Simulation summary

Formula & Symmetry & Method & Remark & Energy of mixing from La2PtGe3 and La2PtSi3 in the Pmm2 structure [meV/atom] \\
\hline
La2PtSi2Ge & Pmm2 & AM05 & doubtful: it includes the strain energy of another functional's geometry & -11.35 \\